DFT results

MgAs2 (space group I4_122), germanium replacing arsenic (Ge_As) by the study of a defect (r²SCAN, along one configuration coordinate) → defect electron-phonon coupling strength (Huang-Rhys S) 16.4, RT width of the acceptor PL band 0.32 eV